DFT results

When Cd3Au3Ag2 (C2/m) is calculated with r2SCAN (remark: doubtful: two programs disagree under PBEsol), the unit cell volume (Z = 2) is 294.1 Å³.
When Na2O (Fm-3m) is calculated with LAK, the unit cell volume is 163.8 Å³ and the number of atoms in the cell is 12.